First-principles data

HSE06 hybrid DFT predicts that NaTbS2 (sodium terbium sulfide) (space group R-3m) (remark: 4f levels left out) has a calculated least direct gap of 4.03 eV. HSE06 hybrid DFT gives V(SO4)F3 (space group Pbcn) a calculated least direct gap of 2.02 eV and a calculated band gap with spin-orbit coupling of 1.97 eV. HSE06 hybrid DFT gives distrontium divanadate (Sr2V2O7) (space group P-1) a calculated least direct gap of 4.55 eV and a calculated band gap with spin-orbit coupling of 4.52 eV. HSE06 hybrid DFT gives KLaAg2Sb2 (potassium lanthanum silver antimonide) (space group P-3m1) a calculated least direct gap of 1.29 eV and a calculated band gap with spin-orbit coupling of 0.00 eV. HSE06 hybrid DFT predicts that cobalt(III) phosphate (CoPO4) (space group P21/c) has a calculated least direct gap of 3.00 eV.